{"compound": "amorphous Ti17.4Zn12Ba5.8Ta3.5O61.3", "method": "r2SCAN+rVV10", "remark": "a learned potential made the glass", "average Z*(Ba) [e]": 2.90, "average Z*(O) [e]": -2.35, "average Z*(Ta) [e]": 5.88, "average Z*(Ti) [e]": 4.60, "average Z*(Zn) [e]": 2.27}
{"compound": "rhombohedral intermetallic Mg3Fe8Cd", "space_group": "R3m, rhombohedral", "method": "r2SCAN meta-GGA", "bulk modulus K [GPa]": 102}
{"compound": "monoclinic intermetallic Y3RuAg", "space_group": "C2/m, monoclinic", "system": "recoil-free γ-ray resonance absorption by ruthenium-99", "method": "r2SCAN meta-GGA", "δIS (Ru, rel. to Ru metal) [mm/s]": 0.14, "electric quadrupole interaction parameter eQV_zz for ruthenium [mm/s]": 1.05, "electric field gradient Vzz at Ru [×10²¹ V/m²]": 13.6, "electric field gradient asymmetry η at the ruthenium nucleus": 0.71}
{"compound": "monoclinic Ba8In8O19 (barium indium oxide)", "space_group": "Cm, monoclinic", "system": "interstitial H atom (H_{i}), in the growth limit that most favours this defect", "method": "r2SCAN with HSE06 band edges", "formation energy E_f of the defect with charge +1 for a Fermi level at the top of the valence band [eV]": -1.02, "formation energy E_f of the defect with charge -1 for a Fermi level at the top of the valence band [eV]": 2.63}